Compound  Space group  Functional  Energy above hull [meV/atom]  Cohesive energy [eV/atom]  States at Fermi level [per eV per atom]  Unenhanced Sommerfeld coefficient [mJ/(mol K²)]  Density [g/cm³]  Formation energy with spin-orbit coupling [eV/atom]
PdInBi  F-43m  r²SCAN  67  3.24  0.36  2.52  9.88  -0.291